Task: estimate the r²SCAN+rVV10 result for Cl1 F1 I1 Np1 (R3m).
Answer: EFG tensor eigenvalue V_zz for I 5.25 ×10²¹ V/m², EFG asymmetry parameter η at the I site 0.00, unsigned quadrupole coupling constant (QCC) of I 87.3 MHz, highest-frequency I NQR line 26.2 MHz, EFG tensor eigenvalue V_zz for Cl 0.23 ×10²¹ V/m² and EFG asymmetry parameter η at the Cl site 0.00

Q: What does r²SCAN+rVV10 give for K1 Pa1 Rb2 Se4 (P2/m)?
A: The EFG tensor eigenvalue V_zz for K is -1.52 ×10²¹ V/m², the EFG asymmetry parameter η at the K site is 0.80, the unsigned quadrupole coupling constant (QCC) of K is 2.22 MHz, the highest-frequency K NQR line is 1.22 MHz, the EFG tensor eigenvalue V_zz for Pa is -27.8 ×10²¹ V/m² and the EFG asymmetry parameter η at the Pa site is 0.89.